{"compound": "LaAgC", "space_group": "C2/m", "method": "r²SCAN", "La 5d PDOS per atom integrated over occupied states": 2.0, "lanthanum 5d band centre (filled states only, Fermi level at zero) [eV]": -2.54, "La 4f PDOS per atom integrated over occupied states": 0.2, "lanthanum 4f band centre (filled states only, Fermi level at zero) [eV]": -2.38, "Ag 4d PDOS per atom integrated over occupied states": 9.8, "silver 4d band centre (filled states only, Fermi level at zero) [eV]": -5.19}